DFT results

According to r²SCAN+rVV10, NbNi2As3 [P-6m2, no. 187] has an energy of formation of -0.50 eV per atom.
At the optB88-vdW level, Ba2SrZn2Ga2 [R-3m, no. 166] shows a density of states within about 0.2 eV of the Fermi level of 0.795 states/eV per atom.
At the r²SCAN level, HfZrGe2O8 [I-4m2, no. 119] shows a largest shear thickness coupling k2 of 0.0 %, a largest clamped film e31f of 0.05 C/m² and a largest harvesting figure of 0.02 GPa.
According to HSE, CaMgYZn [P4mm] (remark: doubtful: it includes the strain energy of another functional's geometry) has an energy of formation of -0.19 eV per atom.
According to r²SCAN, La3Ag2Zn2Si4 [Immm, no. 71] has a mean Bader charge (La) of 1.53 e, a mean Bader charge (Ag) of -0.82 e, a mean Bader charge (Zn) of 0.01 e and a mean Bader charge (Si) of -0.75 e.
At the r²SCAN level, Y2Co2Al [C2/c, no. 15] shows a volume of 18.8 Å³ per atom.
According to EV93, Eu2H3Br [P-3m1, no. 164] has a net moment of 2.33 μB per atom.
According to r²SCAN+rVV10 with HSE06 band edges, Li on Cd's site in Cs2CdSn3Se8 [P212121] (remark: further charges may be stable) has a transition level above valence band (0/-1) of 0.82 eV and a transition level below conduction band (0/-1) of 1.20 eV.
According to r²SCAN+U+rVV10, Cs2NaCrBr6 [P-3m1] has a nearest neighbours (Cr–Br) of 2.54 Å, a nearest neighbours (Na–Br) of 2.83 Å and a nearest neighbours (Cs–Br) of 3.75 Å.
According to HSE, Li2BeBr4 [I-42m, no. 121] has a calculated least direct gap of 6.43 eV and a calculated band gap with spin-orbit coupling of 6.32 eV.
At the G0W0 from r²SCAN level, ε-titanium monoxide shows a lifetime of electrons at 2 eV by G0W0 of 5.16 fs, an inelastic mean free path of electrons at 2 eV by G0W0 of 0.7 nm, an inelastic mean free path of electrons at 5 eV by G0W0 of 0.4 nm, a lifetime of holes at 2 eV by G0W0 of 8.2 fs and an inelastic mean free path of holes at 2 eV by G0W0 of 1.8 nm.
According to r²SCAN, TiNiB4 [P6/mmm, no. 191] has a resistivity times mean free path along worst axis of 59.8 ×10⁻¹⁶ Ω m².
According to r²SCAN, against HSE06's band edges, interstitial Fe in FeSi-type RuSi [P213] has a defect's donor level, below the conduction-band bottom of 0.42 eV, a defect's acceptor level, above the valence-band top of 0.53 eV and a defect's deepest level, from the nearer band edge of 0.33 eV.
At the r²SCAN level, ZrNiP2 [Pnma, no. 62] shows a permittivity at 633 nm (ε1) of 3.9 and a permittivity at 633 nm (ε2) of 19.
At the MS-B86bl level, the (110) surface of ZrPd5In4 [P4/mmm] (9.4 Å film) (remark: doubtful) shows a density of states within about 0.2 eV of the Fermi level of 0.437 states/eV per atom.
According to r²SCAN+U, Ba3Ti2MoO9 [C2/m, no. 12] has a rms displacement along one axis at 298 K (Ba) of 0.071 Å, a rms displacement along one axis at 298 K (Ti) of 0.070 Å, a rms displacement along one axis at 298 K (Mo) of 0.052 Å and a rms displacement along one axis at 298 K (O) of 0.077 Å.
According to r²SCAN+rVV10, Ti4As3 [I-43d, no. 220] has a spin polarisation of the current, negative for the minority spin of 0.00 %, a root-mean-square Fermi velocity of 2.22 10⁵ m/s, a lowest plasma frequency of any direction of 2.55 eV, a resistivity times mean free path of 18.1 10⁻¹⁶ Ω m², a resistivity times mean free path, along the best axis of 18.1 10⁻¹⁶ Ω m² and a resistivity times mean free path, along the worst axis of 18.1 10⁻¹⁶ Ω m².
At the PBEsol+SOC level, Li3Hg [Fm-3m, no. 225] shows a highest phonon energy of 48 meV.
According to r²SCAN, T′-phase praseodymium cuprate has a mean electron mass of 0.80 electron masses.
At the PET-OMat-S (machine-learned potential) level, Re2Co2Pd2GaAl [P-4m2, no. 115] shows an energy of formation of 0.03 eV per atom.
At the r²SCAN level, Zr2AuAl [P4/mmm, no. 123] shows a width of hyperbolic range of 0.00 eV and a mean interband ε2 from 800 to 2500 nm of 35.
At the r²SCAN level, NaP5 [Pnma] shows an electron mass (along b) of 0.45 m_e, an electron mass (along c) of 0.71 m_e and an electron mass (along a) of 0.82 m_e.
At the r²SCAN level, Sc3Ru2Cu [P4/mmm, no. 123] shows a calculated band gap of 0.00 eV.
According to HSE, WTaMoCo5 [Cm, no. 8] (with the lattice vectors of WTaMoRu5) (remark: doubtful) has a calculated band gap of 0.00 eV.